Computed values

ScAl3N4 (010)/tetragonal MoO2 (101) interface by r2SCAN+rVV10 (remark: an idealized interface; this method failed its lab check) => frozen-ion inverse interfacial capacitance 0.0 m²/F, interface contribution to EOT (frozen ions) 0.0 Å
monoclinic HfZrO4 (10-2)/Mo2N (101) interface, which rearranged by r2SCAN+rVV10 (remark: an idealized interface; this method failed its lab check) => frozen-ion inverse interfacial capacitance -0.2 m²/F, interface contribution to EOT (frozen ions) -0.1 Å